Simulation summary

Crystal	Space group	Functional	Electronic heat capacity coefficient γ [mJ/(mol K²)]
Fe₅Ir	Amm2	PBEsol+DMFT	26.766
Ag₂NiS₄Sn	I4̄	PBEsol+DMFT	30.256